Calculated properties

According to r²SCAN+rVV10, PuTlNa2Br8 (space group P2/m) has an energy above hull of 49 meV/atom, a cohesive energy of 3.08 eV/atom, a density of 4.94 g/cm³ and a formation energy with spin-orbit coupling of -1.378 eV/atom.
According to r²SCAN+U, Bi6FeP2O14F2 (space group C2/c) has an energy above hull of 67 meV/atom, a density of 7.25 g/cm³ and a formation energy with spin-orbit coupling of -1.757 eV/atom.